r²SCAN gives YAu2Al3 in C2/m a cell volume (36 atoms) of 680.4 Å³ and a volume per atom of 18.90 Å³.
r2SCAN+rVV10 gives BiTi2O6 in P-1 a cell volume of 413.3 Å³ and a number of formula units Z of 4.
HSE06 predicts that ZrIn2Al in I4/mmm has a cell volume of 164.8 Å³, a number of formula units Z of 2 and a volume per atom of 20.60 Å³.
PBE+U gives LiCdMnF6 in C2/c a cell volume of 461.9 Å³ and a number of atoms in the cell of 36.
r²SCAN predicts that SrNbN2 in R-3m has a cell volume (hexagonal axes, 12 atoms) of 159.2 Å³.
r2SCAN+D3(BJ) gives TeSe2 in C2/m a cell volume (6 atoms) of 168.8 Å³.
PBEsol predicts that Ga2AlSb3 in I-4m2 has a cell volume (Z = 2) of 350.2 Å³.
PBEsol gives YInH6 in R-3m a cell volume (hexagonal axes, 24 atoms) of 218.6 Å³.
SevenNet-l3i5 (machine-learned potential) predicts that ZnAlGaSe2S2 in P222 has a cell volume of 321.7 Å³ and a number of atoms in the cell of 14.
r2SCAN+rVV10 gives K2MoOS3 in Pnma a cell volume (28 atoms) of 703.6 Å³.
r²SCAN gives ZnIn2Sn in P4/mmm a cell volume (4 atoms) of 95.36 Å³.
PBEsol predicts that KThAu2Ge2 in P-3m1 has a cell volume (Z = 1) of 149.3 Å³.
r²SCAN predicts that Ca2ZrO4 in Pbam has a cell volume of 185.2 Å³ and a number of atoms in the cell of 14.
RPBE predicts that KCdSb in P4/nmm has a cell volume of 208.7 Å³ and a number of atoms in the cell of 6.
r²SCAN predicts that Tb3Ru4Si12 in Cmce has a cell volume (76 atoms) of 1216 Å³.
r²SCAN predicts that HfTiRh in P4/nmm has a cell volume (Z = 2) of 101.4 Å³.
PBEsol+D3 predicts that Mg7Ga in Fm-3m has a cell volume of 667.1 Å³, a number of formula units Z of 4 and a volume per atom of 20.85 Å³.
PBE+U predicts that Co2As2O7 in P-31m has a cell volume (Z = 1) of 154.6 Å³ and a volume per atom of 14.05 Å³.
r²SCAN gives Al2PAs in R-3m a cell volume (hexagonal axes) of 539.2 Å³, a number of formula units Z of 6 and a volume per atom of 22.47 Å³.
r2SCAN+rVV10 gives AgScHf2S6 in P-31m a cell volume of 427.2 Å³ and a number of formula units Z of 2.
SevenNet-0+D3(BJ) (machine-learned potential) predicts that RbKS in P4/nmm has a cell volume of 197.9 Å³, a number of atoms in the cell of 6 and a volume per atom of 32.98 Å³.
PBEsol gives Nb3TaC3 in Cmcm a cell volume of 343.3 Å³, a number of atoms in the cell of 28 and a volume per atom of 12.26 Å³.
LAK gives NbN in Fm-3m a cell volume (8 atoms) of 88.37 Å³.
PBEsol gives fcc Co a cell volume of 41.96 Å³ and a number of atoms in the cell of 4.
EAM (force field) predicts that AuPd3 in R-3m has a cell volume (hexagonal axes) of 183.5 Å³ and a number of atoms in the cell of 12.
HSE06 gives Mo4Rh8Co3Ni in Cm (remark: doubtful) a cell volume of 430.2 Å³ and a number of atoms in the cell of 32.
PBE gives LuN in Fm-3m a cell volume of 108.2 Å³ and a number of atoms in the cell of 8.
MACE-MPA-0 (machine-learned potential) predicts that YPt2Si in Pnma has a cell volume (Z = 4) of 282.9 Å³.
PBEsol gives NaMnP in P4/nmm a cell volume (Z = 2) of 96.54 Å³.
HSE06 gives Zn3HgSe2Te2 in Amm2 a cell volume of 440.1 Å³, a number of formula units Z of 2 and a volume per atom of 27.50 Å³.
PET-OMat-S (machine-learned potential) predicts that ZnWO4 in P2/c has a cell volume (Z = 2) of 138.8 Å³.
PBEsol gives normal spinel MgIn2O4 a cell volume of 717.1 Å³, a number of atoms in the cell of 56 and a volume per atom of 12.81 Å³.